Simulation summary

Compound & Space group & Theory & Remark & Result \\
\hline
ZnIn3AsSe4 & P1 & PBEsol & - & unit cell volume (Z = 1) 242.4 Å³ \\
GeHfO₈Zr₂ & #12 & r²SCAN & - & unit cell volume 284.5 Å³; number of formula units Z 2; volume per atom 11.86 Å³ \\
Bi₃O₇Pb & #20 & r²SCAN & - & conventional cell volume (Z = 4) 673.5 Å³ \\
GeN₂Si & #122 & r²SCAN+SOC & - & cell volume V 194.0 Å³; number of formula units Z 4 \\
AgAl₅Ti & #123 & SG4 & - & unit cell volume 117.6 Å³; number of formula units Z 1; volume per atom 16.80 Å³ \\
GeHf₅N₈ & #82 & PET-OMat-S (machine-learned potential) & - & volume of the conventional unit cell (Z = 2) 412.8 Å³ \\
Cu₂Pt & #164 & PBEsol & - & unit cell volume 38.51 Å³; number of formula units Z 1 \\
B2 AuTi & #221 & AM05 & doubtful & volume of the conventional unit cell 33.21 Å³; number of atoms in the cell 2; volume per atom 16.60 Å³ \\
CsMo₂O₈Sc & #164 & HSE06 & - & conventional cell volume (12 atoms) 244.8 Å³ \\
In₆Ir₄Sr & #121 & r²SCAN & - & cell volume 488.0 Å³; number of atoms in the cell 22 \\
Bi2WO6 & Aea2 & r²SCAN & - & conventional cell volume 501.8 Å³; number of formula units Z 4; volume per atom 13.94 Å³ \\
Hf2Sn4Nb2O13 & C2 & r²SCAN & - & unit cell volume (Z = 2) 607.3 Å³ \\